Computed values

Crystal & Symmetry & Method & Result \\
\hline
orthorhombic La₃₁CaO₃₂Se₈S₁₆ & No. 25 & DFT (r2SCAN) & cell volume V (Z = 2) 3615 Å³; volume per atom 20.54 Å³ \\
monoclinic Ta₃Se₄ & No. 12 & DFT (PBE) & unit cell volume 279.1 Å³; number of atoms in the cell 14 \\
B2 IrLu & No. 221 & DFT (r2SCAN) & volume of the unit cell 37.10 Å³; number of atoms in the cell 2 \\
triclinic In₂TeS & No. 1 & rVV10 & conventional cell volume 119.6 Å³; number of formula units Z 1 \\
Ir2Si3 & P-3m1 & DFT (PBEsol) & conventional cell volume 72.19 Å³; number of atoms in the cell 5 \\
orthorhombic Pd₂RhY₂LaSi₃ & No. 38 & mBEEF & unit cell volume 340.8 Å³; number of formula units Z 2 \\
cubic ZnTi₃N & No. 221 & revTPSS & cell volume (5 atoms) 67.81 Å³; volume per atom 13.56 Å³ \\
triclinic CdRbSbBr₃Cl₃ & No. 1 & hybrid DFT (HSE06) & cell volume (Z = 1) 325.7 Å³; volume per atom 36.19 Å³ \\